Q: What does r2SCAN meta-GGA give for Zn5Mn (space group #38)?
A: The average Bader volume per Mn atom is 13.0 Å^3 and the average Bader volume per Zn atom is 14.3 Å^3.

Q: What does PET-OMat-S (machine-learned potential) give for PbMgNaCs (space group #40)?
A: The mean atomic volume is 42.2 Å³ per atom.

Task: estimate the r²SCAN+rVV10 result for C14H20CoN8O8 (space group #2).
Answer: N 2p orbital occupancy per atom 3.1, occupied N 2p band centre relative to the VBM -5.56 eV, H 1s orbital occupancy per atom 0.5 and occupied H 1s band centre relative to the VBM -7.92 eV

Task: estimate the r²SCAN, with independent particles result for Os2TiAl (space group P63/mmc).
Answer: imaginary refractive index k of the film at 365 nm 2.73 and optical constant n of the film at a wavelength of 365 nm 2.52

Task: estimate the rVV10 result for a freestanding sheet of GaIn3Se3S (space group #6) (1L).
Answer: energy of cleavage 0.33 J/m^2

Task: estimate the r2SCAN meta-GGA result for Pt5Pd4 (space group #71).
Answer: free-carrier plasma frequency 6.87 eV, v_F,rms 3.87 ×10⁵ m/s, product of resistivity and mean free path 4.94 ×10⁻¹⁶ Ω m², ħω_p,min 6.71 eV, maximum plasma frequency 7.16 eV and resistivity × MFP along the best axis 4.48 ×10⁻¹⁶ Ω m²

Q: What does r²SCAN+rVV10 give for MgSm2Se4 (space group #227) (remark: 4f moments left out)?
A: The net spin moment is 0.00 μ_B/atom.

Task: estimate the r2SCAN meta-GGA result for Ga2Hf2N (space group #1).
Answer: formation enthalpy -1.00 eV/atom

Q: What does r2SCAN meta-GGA give for CaLaAuSi3 (space group Fmmm)?
A: The B_0 is 87 GPa.

Q: What does r2SCAN meta-GGA give for Li2SrSiO4 (space group I-42m)?
A: The formation enthalpy is -2.89 eV/atom.

Q: What does r²SCAN+rVV10 give for C16H16Cl2N4O6 (space group #2)?
A: The electron effective mass for density of states calculations is 4.5 m_e, the effective density of states at the conduction band edge at room temperature is 2.4e+20 cm^-3, the energy separation to the next conduction band is 0.21 eV, the hole effective mass is 4.6 m_e, the effective hole mass for density of states calculations is 5.6 m_e and the valence-band effective DOS at room temperature is 3.3e+20 cm^-3.

Task: estimate the r²SCAN+U, scaled to measurement result for CuMg2GaS4 (space group I-42m).
Answer: Mn²⁺ luminescence energy from r2SCAN+U 2.14 eV